[DFT (r2SCAN)] Sr2CuO3 (Immm), 300 K: 100 × F_cubic/F_harmonic at classical thermal displacements = 17, percent of heat-carrying phonon scattering due to four-phonon processes = 5, percentage contribution of tunneling to thermal conductivity = 3
[r2SCAN with HSE06's shift] SiSbTeS glass (atomic ratio Si:Sb:Te:S = 6:11:65:18) (remark: a learned potential made the glass): RI at 1550 nm = 4.188